First-principles data

## CaLaIrO6 (P-31c)
r2SCAN results
K/G: 2.65
v_l: 5.29 km/s
shear sound velocity: 2.65 km/s
average sound velocity: 2.97 km/s
Debye temperature: 362 K
minimal lattice thermal conductivity (k_min): 0.99 W/(m K)

## Zr6In2S (Fm-3m)
r2SCAN results
K/G: 2.60
v_l: 4.87 km/s
shear sound velocity: 2.46 km/s
average sound velocity: 2.75 km/s
Debye temperature: 291 K
minimal lattice thermal conductivity (k_min): 0.69 W/(m K)

## Fe2In2O7 (Fd-3m)
r2SCAN+U results
K/G: 3.73
v_l: 6.51 km/s
shear sound velocity: 2.90 km/s
average sound velocity: 3.27 km/s
Debye temperature: 440 K
minimal lattice thermal conductivity (k_min): 1.4 W/(m K)

## TiCu3Ga (Cmcm)
r2SCAN results
remark: metallic, and in good metals electrons carry most of the heat
K/G: 2.88
v_l: 5.28 km/s
shear sound velocity: 2.57 km/s
average sound velocity: 2.89 km/s
Debye temperature: 367 K
minimal lattice thermal conductivity (k_min): 1.1 W/(m K)

## Ca2LaAg2Al7 (R-3m)
r2SCAN results
remark: metallic, and in good metals electrons carry most of the heat
K/G: 1.50
v_l: 5.75 km/s
shear sound velocity: 3.41 km/s
average sound velocity: 3.78 km/s
Debye temperature: 411 K
minimal lattice thermal conductivity (k_min): 0.93 W/(m K)

## Sr3LaAl8 (R3m)
r2SCAN results
remark: metallic, and in good metals electrons carry most of the heat
K/G: 1.31
v_l: 5.54 km/s
shear sound velocity: 3.41 km/s
average sound velocity: 3.76 km/s
Debye temperature: 393 K
minimal lattice thermal conductivity (k_min): 0.85 W/(m K)

## LaScPd6 (P4/mmm)
r2SCAN results
remark: metallic, and in good metals electrons carry most of the heat
K/G: 2.56
v_l: 4.54 km/s
shear sound velocity: 2.30 km/s
average sound velocity: 2.58 km/s
Debye temperature: 298 K
minimal lattice thermal conductivity (k_min): 0.77 W/(m K)

## MgRh2Ga (P4/mmm)
r2SCAN results
remark: metallic, and in good metals electrons carry most of the heat
K/G: 1.90
v_l: 5.74 km/s
shear sound velocity: 3.19 km/s
average sound velocity: 3.55 km/s
Debye temperature: 440 K
minimal lattice thermal conductivity (k_min): 1.2 W/(m K)